First-principles data

At the r2SCAN level, tetragonal InY8Se4 (I4/m, tetragonal) shows a calculated electronic band gap of 0.00 eV.

At the HSE06 level, rhombohedral InTmTe2 (R-3m, rhombohedral) shows a calculated electronic band gap of 0.00 eV.

According to HISS, tetragonal Al2AgS4 (P-42m, tetragonal) (+1.5% biaxial strain in the (001) plane, other dimensions held) has a calculated electronic band gap of 0.00 eV.

At the HSE06 level, monoclinic Rb2B2Se7 (C2/c, monoclinic) shows a calculated electronic band gap of 2.80 eV.

According to HSE06, CaBiO2Cl (P21/m) has a calculated electronic band gap of 4.64 eV.

According to GW (G0W0 from HSE06), rhombohedral VScMg2O6 (R3, rhombohedral) has a calculated electronic band gap of 4.60 eV.

At the HSE06 level, monoclinic MoBiSbO6 (C2, monoclinic) shows a calculated electronic band gap of 3.33 eV.

At the vdW-DF2 level, α-AgGaO2 (R-3m) shows a calculated electronic band gap of 0.32 eV. Experiment gives AgGaO2 (R-3m) a band gap of 2.38 eV (α, delafossite).

According to r2SCAN, trigonal Ga2Pt2Mg3Li (P3m1, trigonal) has a calculated electronic band gap of 0.00 eV.

According to MS2, B2SbP (Pmc21) has a calculated electronic band gap of 0.62 eV.

At the PBEsol level, monoclinic Pb5SnSeTe5 (Cm, monoclinic) shows a calculated electronic band gap of 0.40 eV.

At the LDA level, monoclinic Pb2BaO3 (C2/c, monoclinic) (at 2 GPa) shows a calculated electronic band gap of 1.69 eV.

According to r2SCAN+rVV10, TlCaBiI6 (P312) has a calculated electronic band gap of 2.57 eV.

At the r2SCAN level, tetragonal Ba3O5 (I4mm, tetragonal) shows a calculated electronic band gap of 2.08 eV.

According to PBE0, monoclinic PdMg4Ca7O12 (Cm, monoclinic) (no spin) has a calculated electronic band gap of 3.68 eV.

At the r2SCAN+SOC level, triclinic NbTe2IBr (P-1, triclinic) shows a calculated electronic band gap of 0.51 eV.